Simulation summary

With r²SCAN+rVV10, we obtain for PrLaI₆ (space group Amm2, orthorhombic) a m*e (∥ layers) of 1.0 m₀, an electron DOS effective mass of 1.3 m₀, an effective DOS Nc (T = 300 K) of 3.7e+19 cm^-3, a splitting between the lowest and second-lowest conduction bands of 0.23 eV, a hole effective mass of 0.74 m₀ and an intralayer hole effective mass of 0.57 m₀. With r²SCAN+DMFT at 600 K, we obtain for Tc₄KO₈ (space group C2/m, monoclinic) (double counting: following, bands: r2scan, kelvin: 600) a magnetic-ion contribution to the states at the poorer edge of the DMFT gap (0 if there is no gap or a wide band sets it) of 0.00 %. With MACE-MPA-0 (machine-learned potential), we obtain for Ni₂ReTi₃ (space group P4/mmm, tetragonal) (-1.5% uniaxial strain along [100]) a cell volume per atom of 14.1 A^3/atom. Calculations on ScBaGe₂ (space group Cmcm, orthorhombic) with PBEsol yield a cell volume per atom of 26.4 A^3/atom. Calculations on the P_S defect in wurtzite CdS (space group P6₃mc, hexagonal) with HSE06 yield an emission FWHM at room temperature for electron capture in charge state 0 of 0.36 eV. With r²SCAN, we obtain for Pr2SnS5 (space group Pbam) (at 300 K) a κph of 2.2 W/mK, a monoisotopic lattice thermal conductivity of 2.2 W/mK, a phonon thermal conductivity for a grain size of 100 nm of 1.8 W/mK, a lattice thermal diffusivity of 1.3 mm²/s, a heat capacity at constant volume (Cv) of 1.71 MJ/(m³ K) and an anharmonic phonon line width in % of frequency (heat-capacity-weighted average) of 2.6. With PBEsol, we obtain for HFeOSe (space group Pm, monoclinic) (-3% biaxial strain in the (010) plane) (remark: doubtful) a spin polarization P close to the Fermi level of -19.58 %. With r²SCAN+U, we obtain for RbCoInF6 (space group C2/c) an E_f of -2.73 eV per atom. With HSE06, we obtain for the (0001) surface of La4Ti3O12 (space group R-3) (ending in La over 3 O, from the bulk band edges) a CBM depth below vacuum of 1.61 eV. Calculations on Pt₂Ru (space group I4/mmm, tetragonal) with r²SCAN yield an interband ε2 at 3 eV of 16 and an interband ε2 at 5 eV of 5.2. With r²SCAN+rVV10, we obtain for SnGe₂Cl₆ (space group C2/c, monoclinic) an energy above the ground-state hull of 40 meV/atom, a cohesive energy (E_coh) of 3.17 eV per atom, a ρ_calc of 3.21 g cm⁻³ and a heat of formation with spin-orbit effects included of -1.004 eV per atom. Calculations on Al₄BaO₇ (space group Pmn2₁, orthorhombic) with r²SCAN yield an energy above the ground-state hull of 38 meV/atom, a cohesive energy (E_coh) of 6.31 eV per atom and a ρ_calc of 3.66 g cm⁻³.